Task: estimate the PBE result for InGa3P2Sb2 in R3m.
Answer: unit cell volume (hexagonal axes) 641.2 Å³ and number of formula units Z 3

Q: What does PBEsol give for rocksalt quicklime?
A: The cell volume (Z = 4) is 108.4 Å³.

Q: What does r²SCAN+U+rVV10 give for CsCo4Cl8 in P3?
A: The unit cell volume (13 atoms) is 325.7 Å³.

Task: estimate the PBEsol result for HfNbCSn in #186.
Answer: cell volume V (Z = 2) 129.0 Å³

Q: What does r2SCAN give for Ti2ZrMg3N6 in #12?
A: The volume of the unit cell (24 atoms) is 248.5 Å³.

Task: estimate the MACE-MPA-0 (machine-learned potential) result for Fe4Ni in R-3m.
Answer: volume of the unit cell (hexagonal axes, 15 atoms) 176.8 Å³ and volume per atom 11.79 Å³

Task: estimate the rev-vdW-DF2 result for ZnGe2SnO5 in #156.
Answer: unit cell volume 134.5 Å³ and number of atoms in the cell 9

Q: What does MACE-MPA-0 (machine-learned potential) give for ordered Hf0.5Zr0.5N in #59?
A: The unit-cell volume is 95.52 Å³ and the number of atoms in the cell is 8.

Task: estimate the r2SCAN result for NiCoIrV in #47 (remark: doubtful).
Answer: cell volume (Z = 1) 48.16 Å³ and volume per atom 12.04 Å³

Q: What does PBEsol give for V2O2Te in #109?
A: The volume of the conventional unit cell (20 atoms) is 304.7 Å³.

Q: What does vdW-DF-cx give for HgPbSe2 in P-4m2?
A: The volume of the conventional unit cell (Z = 1) is 136.7 Å³ and the volume per atom is 34.18 Å³.

Q: What does r2SCAN give for V3Sr2O9 in #9?
A: The cell volume is 740.3 Å³ and the number of formula units Z is 4.

Q: What does HISS give for Ga2Al2CdZnO8 in #12?
A: The unit cell volume is 287.0 Å³, the number of atoms in the cell is 28 and the volume per atom is 10.25 Å³.

Task: estimate the PBE result for LuS2 in P21/c.
Answer: unit cell volume (Z = 4) 231.0 Å³

Q: What does PBEsol give for InAl2Co5 in #139?
A: The cell volume is 192.6 Å³ and the number of atoms in the cell is 16.

Task: estimate the r2SCAN result for barium magnesium niobate in #164.
Answer: unit cell volume 205.8 Å³ and number of atoms in the cell 15

Q: What does r2SCAN give for NbK3O4 in #31?
A: The cell volume (Z = 2) is 345.1 Å³.

Q: What does SCAN give for ordered In0.4Al0.6P in #119?
A: The cell volume V is 446.2 Å³ and the number of atoms in the cell is 20.

Task: estimate the rev-vdW-DF2 result for ordered TiS1.25Te0.75 in #6.
Answer: cell volume V 262.7 Å³ and number of atoms in the cell 12

Q: What does SevenNet-l3i5 (machine-learned potential) give for VZrSi in #189 (remark: doubtful: it relaxed to a cell whose proportions differ from the given one's by over 8%)?
A: The unit-cell volume (9 atoms) is 148.9 Å³.

Task: estimate the HSE06 result for BiPtLaO6 in #149.
Answer: unit cell volume (9 atoms) 130.2 Å³

Q: What does HSE12s give for Cd3MgS2Te2 in #156?
A: The volume of the unit cell is 236.7 Å³ and the number of formula units Z is 1.

Q: What does HSE06 give for KSrSb in P4/nmm?
A: The unit cell volume is 266.1 Å³, the number of formula units Z is 2 and the volume per atom is 44.36 Å³.

Q: What does MACE-MPA-0 (machine-learned potential) give for beta-SrBr2 in Fm-3m?
A: The unit cell volume (12 atoms) is 412.0 Å³.

Q: What does PET-MAD-S 1.6 (machine-learned potential) give for Pb3CdSe2Te2 in R3m?
A: The unit cell volume (hexagonal axes, 24 atoms) is 732.4 Å³.

Task: estimate the r2SCAN result for NZP-type CsHf2P3O12.
Answer: unit cell volume (hexagonal axes) 1590 Å³ and number of formula units Z 6

Q: What does LDA give for IrRuSc2 in #225?
A: The unit cell volume (Z = 4) is 248.4 Å³.

Task: estimate the r2SCAN result for Pb3Mg5S4Se2Te2 in #107.
Answer: unit cell volume 780.6 Å³, number of atoms in the cell 32 and volume per atom 24.39 Å³

Q: What does r2SCAN give for Sc3HfB6 in Amm2?
A: The cell volume V is 225.0 Å³ and the number of atoms in the cell is 20.

Task: estimate the r2SCAN result for FeTaTi2 in #123.
Answer: volume of the conventional unit cell (Z = 1) 60.56 Å³

Task: estimate the HSEsol result for GaBa2Se4 in #14.
Answer: volume of the unit cell 1672 Å³ and number of formula units Z 8

Task: estimate the PET-MAD-S 1.6 (machine-learned potential) result for Mo2W3Ta2 in #166.
Answer: unit-cell volume (hexagonal axes) 344.1 Å³ and number of formula units Z 3